Computed values

GeSb in C2/m; r²SCAN+rVV10; computed direct band gap deformation potential ∂E_g,dir/∂ln V 2.00 eV; bulk modulus B 23.1 GPa
KCrO2 in R-3m; r²SCAN+U; computed direct band gap deformation potential ∂E_g,dir/∂ln V 2.59 eV; d(log moment)/d(log volume) 0.20; bulk modulus B 129 GPa